DFT results

DFT (r2SCAN) run on ZnIn2SnP4 (I-42m), at 300 K finished: 50% thermal conductivity accumulation frequency = 51 cm⁻¹, 90% thermal conductivity accumulation frequency = 98 cm⁻¹
r2SCAN+rVV10 run on Cs5CuO2Se (P4/mmm, no. 123) finished: rigidity modulus = 8.3 GPa, elastic modulus = 22.4 GPa, lateral contraction ratio ν = 0.34, ρ_calc = 4.40 g/cm3, bulk modulus −V(∂P/∂V) = 23.2 GPa, universal anisotropic index = 0.99
DFT-PBEsol run on Pb5Se2S2Te (Immm, no. 71), on the lattice of Ba5Se2S2Te finished: computed minimum direct energy gap = 0.550 eV
r2SCAN+U run on KSr2PuO5 (Immm, no. 71) finished: magnitude of CQ(Sr) = 45.1 MHz, position of the highest-frequency peak in the strontium NQR spectrum = 7.33 MHz
DFT (r2SCAN) run on Na3LiTh2S6 (C2/m) finished: hull distance = 14 meV atom⁻¹, atomization energy per atom = 4.77 eV per atom, ρ_calc = 4.26 g/cm3, E_form (SOC) = -1.904 eV per atom
r2SCAN+rVV10 run on PtAuSe4 (C2/m) finished: plasma frequency = 4.78 eV, Fermi velocity vF (rms) = 7.54 ×10⁵ m/s, resistivity–mean free path product (ρλ) = 17.1 ×10⁻¹⁶ Ω m², lowest plasma frequency ωp = 2.53 eV, ħω_p (max) = 5.85 eV, ρλ product along the best axis = 12.0 ×10⁻¹⁶ Ω m²
r2SCAN+U+rVV10 run on CuCdBr4 (P21/c, no. 14) finished: minimum copper–bromine bond distance d_min = 2.46 Å, minimum cadmium–bromine bond distance d_min = 2.72 Å
r2SCAN+rVV10 run on MnSbSe4 (C2/m) (remark: the magnetic order is undecided) finished: largest atomic magnetic moment = 3.16 μB, saturation magnetization = 0.00 T, absolute value of the spin polarization at EF = 0.00 %, energy gain of the FM state over the most stable alternative spin configuration = 0.0 meV per magnetic atom